Task: estimate the SOGGA result for rock-salt cobalt monoxide (remark: not the ground state).
Answer: cell volume (Z = 4) 71.45 Å³

Task: estimate the DFT-PBEsol result for CrGaB2O6 [R-3, no. 148].
Answer: unit cell volume (hexagonal axes) 257.6 Å³, number of atoms in the cell 30 and volume per atom 8.588 Å³

Task: estimate the DFT-r2SCAN result for Y4AuTeS2 [P2/m, no. 10].
Answer: cell volume V 194.3 Å³ and number of atoms in the cell 8

Task: estimate the DFT-PBE result for rutile TiO2 [P42/mnm].
Answer: unit cell volume (6 atoms) 63.90 Å³

Task: estimate the DFT-r2SCAN result for Mn2AlB [P-6m2].
Answer: cell volume V 47.16 Å³ and number of atoms in the cell 4

Task: estimate the DFT-r2SCAN result for Cs2SrI3Cl [Immm, no. 71].
Answer: unit cell volume 710.8 Å³ and number of atoms in the cell 14

Task: estimate the DFT-r2SCAN result for Ag2Cu2O3 [I4_1/amd, no. 141].
Answer: unit cell volume (Z = 4) 371.2 Å³

Q: What does PET-OMAD-S (machine-learned potential) give for AlW2 [Fmmm]?
A: The volume of the unit cell (Z = 4) is 183.6 Å³.

Task: estimate the DFT-PBE result for TiBeSi [P63/mmc].
Answer: unit-cell volume 76.20 Å³ and number of atoms in the cell 6

Task: estimate the DFT-PBEsol result for Ru2AgSn4 [R-3m, no. 166].
Answer: volume of the unit cell (hexagonal axes) 436.2 Å³ and number of formula units Z 3

Task: estimate the PW91+SOC result for ScInN2 [P-4m2].
Answer: conventional cell volume (4 atoms) 61.25 Å³ and volume per atom 15.31 Å³

Task: estimate the DFT-PBEsol result for EuAg [Pnma, no. 62].
Answer: volume of the conventional unit cell (8 atoms) 216.5 Å³

Task: estimate the PET-MAD-S 1.6 (machine-learned potential) result for CsBiSe2 [R3m, no. 160].
Answer: unit-cell volume (hexagonal axes, 12 atoms) 412.3 Å³

Task: estimate the r2SCAN+rVV10 result for HgTe5 [P3221].
Answer: cell volume (18 atoms) 597.2 Å³

Q: What does PET-MAD-S 1.6 (machine-learned potential) give for ordered Zn0.2Cd0.8Se [I-4, no. 82]?
A: The unit cell volume (20 atoms) is 549.6 Å³ and the volume per atom is 27.48 Å³.

Q: What does DFT-r2SCAN give for HfAgPtZn [I-4m2]?
A: The volume of the conventional unit cell is 133.7 Å³ and the number of atoms in the cell is 8.